Computed values

formula	space group	functional	result
MgGd2Si2	No. 127	PBE+U	volume of the conventional unit cell 223.9 Å³; number of atoms in the cell 10
LiGaTe2	No. 115	PET-OMat-S (machine-learned potential)	unit cell volume 121.5 Å³; number of atoms in the cell 4
CuSi2P3	No. 44	r²SCAN	conventional cell volume (Z = 2) 213.6 Å³; volume per atom 17.80 Å³
PdCd	No. 221	MS1	unit cell volume 33.79 Å³; number of atoms in the cell 2; volume per atom 16.89 Å³
Ni3Ga3Ge4	Im-3m	r²SCAN	volume of the conventional unit cell (Z = 4) 594.8 Å³
BaSn3S4	No. 6	r²SCAN	unit-cell volume 216.5 Å³; number of formula units Z 1
Y3SiN	No. 63	r²SCAN	cell volume (Z = 4) 420.0 Å³
Sr2TeI2	No. 164	r²SCAN+rVV10	volume of the unit cell 209.8 Å³; number of formula units Z 1; volume per atom 41.95 Å³
MoWSe3Te	No. 156	DFT-LDA	unit cell volume 123.9 Å³; number of formula units Z 1; volume per atom 20.65 Å³
alpha-PtO2	No. 164	r²SCAN+D4	unit cell volume (3 atoms) 34.77 Å³
RbH2PO3S	No. 8	r²SCAN	volume of the unit cell (Z = 2) 243.4 Å³
PtNiGe2	No. 14	GGA-PBEsol	unit cell volume (16 atoms) 234.2 Å³
Ac2SiO5	No. 14	PBE0	volume of the unit cell 512.6 Å³; number of formula units Z 4; volume per atom 16.02 Å³
Sr2PtP	No. 38	DFT-LDA	conventional cell volume 199.2 Å³; number of atoms in the cell 8
RbLiSnBrCl5	No. 1	GGA-PBEsol	unit cell volume (9 atoms) 271.4 Å³
MnCrB7C	Pm	MACE-MPA-0 (machine-learned potential)	cell volume V (10 atoms) 72.72 Å³